Task: estimate the r²SCAN+U shifted to the HSE06 gap result for RbUMoO6 (space group Imma).
Answer: refractive index n along [100] at λ = 589 nm 2.70, real part of the refractive index for E ∥ b at 589 nm 2.36 and real part of the refractive index for E ∥ c at 589 nm 2.79

Task: estimate the DFT (r2SCAN) result for Sc$_{4}$PdInAl$_{2}$ (space group R-3m).
Answer: imaginary part of the interband dielectric function at 3 eV 13 and imaginary part of the interband dielectric function at 5 eV 9.1

Q: What does r²SCAN+rVV10 shifted to the HSE06 gap give for C$_{2}$H$_{4}$Li$_{2}$N$_{2}$O$_{6}$S (space group P2$_{1}$/c)?
A: The long-wavelength index of refraction is 1.66, the high-frequency dielectric constant ε$_{∞}$ is 2.77, the n at 589 nm is 1.69, the long-wavelength refractive-index anisotropy is 0.138, the birefringence at a wavelength of 589 nm is 0.157 and the constringence is 40.

Q: What does hybrid DFT (HSE06) give for VCrMnSi (space group F-43m)?
A: The calculated energy band gap is 0.00 eV.

Q: What does PET-OMat-S (machine-learned potential) give for MnCo2FeN (space group P4/mmm)?
A: The formation enthalpy is -0.07 eV per atom.

Task: estimate the DFT (r2SCAN) result for Mn$_{2}$Al$_{3}$ (space group P4$_{1}$32).
Answer: maximum local moment m$_{max}$ 2.67 μ_B, spontaneous magnetization 0.00 T, absolute spin polarisation at the Fermi level 0.00 % and magnetic energy difference ΔE = E$_{other}$ − E$_{FM}$ (lowest-energy other order) -131 meV per magnetic atom

Q: What does DFT (r2SCAN) give for V$_{2}$Te$_{2}$O$_{9}$(010) (space group Fdd2) (top layer O, then O and V, from the bulk band edges)?
A: The surface ionisation energy is 8.71 eV.

Task: estimate the r²SCAN + spin-orbit coupling result for free holes in Sr$_{3}$WO$_{6}$ (space group P2$_{1}$/c) (remark: The holes are so heavy that they may hop rather than move in bands, which the calculation assumes).
Answer: Seebeck coefficient α for a doping density of 1e+18/cm³ at 600 K 815 uV/K, Seebeck coefficient α for a doping density of 1e+19/cm³ at 600 K 617 uV/K, Seebeck coefficient α for a doping density of 1e+20/cm³ at 600 K 418 uV/K and Seebeck coefficient α for a doping density of 1e+21/cm³ at 600 K 218 uV/K

Task: estimate the DD-r²SCANH with spin-orbit coupling result for sillenite Bi$_{12}$GeO$_{20}$ (r2SCAN-optimized structure).
Answer: calculated direct band gap 4.04 eV

Q: What does DFT (r2SCAN) give for HfZr$_{2}$NiRh$_{2}$In$_{3}$ (space group Amm2)?
A: The ħω_p (intraband, unscreened) is 2.62 eV, the minimum unscreened plasma energy over polarizations is 1.34 eV, the first (lowest) plasmon energy is 13.88 eV, the absorptance averaged over the solar spectrum in the opaque limit is 45 %, the visible light transmission (VLT) through a 10 nm film is 18 % and the hyperbolic bandwidth is 0.08 eV.

Task: estimate the DFT (r2SCAN) result for LaNi$_{4}$Rh (space group Cmmm).
Answer: mean atoms-in-molecules (AIM) basin volume for La 19.2 Å³, mean atoms-in-molecules (AIM) basin volume for Ni 12.6 Å³ and mean atoms-in-molecules (AIM) basin volume for Rh 18.3 Å³

Task: estimate the phonons at Γ and the response to a field (r²SCAN+rVV10) result for kesterite Ag$_{2}$ZnSnTe$_{4}$ (temperature: 900, bands: hse06, carriers: holes, doping: 19).
Answer: static dielectric constant used in AMSET 13.3 and effective PO phonon energy ħω_PO 20 meV

Task: estimate the PET-OMat-S (machine-learned potential) result for Cu$_{2}$ZnGeSTe$_{3}$ (space group Amm2) (under 1.5 GPa).
Answer: average volume per atom 24.9 Å³/atom

Q: What does DFT (r2SCAN) give for Pb4Sn2Sb2O13 (space group Imm2)?
A: The conduction-band effective mass is 0.31 m₀.

Task: estimate the r²SCAN+U result for TmMnO3 (space group P63cm).
Answer: m$_{e}$* (DOS) 1.1 m₀, conduction-band effective DOS at 300 K 2.9e+19 per cm³, separation between the lowest conduction band and the next one of the same spin 0.00 eV, energy of the opposite-spin conduction band minimum above the CBM 0.61 eV, effective mass of a hole (m*$_{h}$) 5.9 m₀ and m$_{h}$* (DOS) 5.4 m₀

Task: estimate the DFT (r2SCAN) result for SrMgAu$_{4}$Zn$_{2}$ (space group R-3m).
Answer: principal component of the electric field gradient at the strontium site -2.03 ×10²¹ V/m², EFG asymmetry parameter η at the Sr site 0.00, modulus of the strontium nuclear quadrupole coupling e²Qq/h 15.0 MHz, maximum strontium nuclear quadrupole resonance (NQR) frequency 2.50 MHz, principal component of the electric field gradient at the magnesium site 0.23 ×10²¹ V/m² and EFG asymmetry parameter η at the Mg site 0.00

Q: What does DFT (r2SCAN) give for BaAg2CrS4 (space group I-42m)?
A: The principal component of the electric field gradient at the silver site is 10.7 ×10²¹ V/m², the EFG asymmetry parameter η at the Ag site is 0.00, the principal component of the electric field gradient at the barium site is -1.85 ×10²¹ V/m², the EFG asymmetry parameter η at the Ba site is 0.00, the modulus of the barium nuclear quadrupole coupling e²Qq/h is 10.6 MHz and the maximum barium nuclear quadrupole resonance (NQR) frequency is 5.28 MHz.

Q: What does r²SCAN+rVV10 give for cubic MgPd(100) grown on cubic TaN(100), coincidence cell 2?
A: The work per unit area to separate the interface into two free surfaces is 2.27 J m-2, the shortest interatomic distance across the interface is 2.25 Å and the V$_{CPD}$ is 1.45 eV.

Q: What does DFT (r2SCAN) give for Fe$_{24}$BP$_{11}$ (space group P-62m)?
A: The μ0H_a (r2SCAN, self-consistent) is 2.2 T, the magnetic hardness parameter κ (self-consistent r2SCAN) is 0.96, the upper bound on (BH)_max from self-consistent r2SCAN is 282 kJ/m³ and the magnetic polarization (J = μ_0M) from r2SCAN is 1.19 T.

Task: estimate the DFT (r2SCAN) result for RuZn$_{6}$ (space group Fm-3m).
Answer: net magnetization 0.00 μB per atom

Q: What does r²SCAN+rVV10 give for amorphous GeSeS (atomic ratio Ge:Se:S = 28:37:35) (remark: a learned potential made the glass)?
A: The isochoric specific heat capacity from harmonic phonons at 100 K is 0.239 J g⁻¹ K⁻¹, the isochoric specific heat capacity from harmonic phonons at 150 K is 0.301 J g⁻¹ K⁻¹, the isochoric specific heat capacity from harmonic phonons at 200 K is 0.338 J g⁻¹ K⁻¹, the isochoric specific heat capacity from harmonic phonons at 250 K is 0.360 J g⁻¹ K⁻¹, the isochoric specific heat capacity from harmonic phonons at 300 K is 0.374 J g⁻¹ K⁻¹ and the isochoric specific heat capacity from harmonic phonons at 400 K is 0.389 J g⁻¹ K⁻¹.

Task: estimate the r²SCAN+rVV10 result for Ta$_{2}$OTe$_{4}$Br$_{10}$ (space group P-1).
Answer: effective mass of holes at 10° to the ab-plane normal 0.94 m₀, m$_{h}$* (8° from a*) 3.2 m₀ and b-axis hole effective mass 11 m₀

Task: estimate the PBEsol+D3(BJ) result for BeCu$_{2}$SnTe$_{4}$ (space group I-42m).
Answer: N(E) within ~0.4 eV of E$_{F}$ 0.247 states/eV per atom

Q: What does DFT (r2SCAN) give for orthorhombic-I ZrO$_{2}$(001) (space group Pbca) (top layer O, then Zr)?
A: The perpendicular relaxation of the outermost oxygen atoms away from the slab's central plane is -0.10 Å.